{"formula": "rhombohedral Mn₃PSe₈", "sg": "#166", "case": "temperature: 600 K", "xc": "r2SCAN+rVV10", "median velocity of phonons carrying heat along the best-conducting direction [km/s]": 2.1, "median τph (heat carriers, highest-κ direction) [ps]": 11}
{"formula": "orthorhombic BaCaMgBi₂", "sg": "#36", "case": "temperature: 300 K", "xc": "r2SCAN+rVV10", "lattice contribution to the thermal conductivity along a within one grain of size 100 nm [W/m-K]": 1.8, "b-axis lattice thermal conductivity of a single 100 nm grain [W/m-K]": 1.2, "κL ∥ c (within one 100 nm grain) [W/m-K]": 1.1}
{"formula": "A15 Mo₃Pt", "xc": "AM05", "DOS within ~0.2 eV of EF [states/eV per atom]": 1.017}
{"formula": "trigonal NaSrCuF₆", "sg": "#149", "xc": "r²SCAN", "E_f [eV/atom]": -2.85}
{"formula": "sperrylite (platinum diarsenide)", "case": "temperature: 300 K", "xc": "r²SCAN", "median mean free path of heat carriers [nm]": 180, "median group speed of heat-conducting phonon modes [km/s]": 2.7, "κ-weighted median phonon relaxation time [ps]": 58}
{"formula": "orthorhombic monoammine yttrium borohydride", "sg": "#36", "xc": "r2SCAN+rVV10", "number of electrons in occupied 2p states per B atom": 2.7, "mean energy of the filled boron 2p states measured from the valence band edge [eV]": -1.23}
{"formula": "rhombohedral NaVSe₂", "sg": "#166", "xc": "r2SCAN+U and HSE06", "highest polar LO phonon frequency [cm-1]": 292}
{"formula": "orthorhombic MnAlSn", "sg": "#62", "case": "biaxially strained by -1.6% in the (001) plane", "xc": "TPSS", "computed min. direct gap [eV]": 0.671}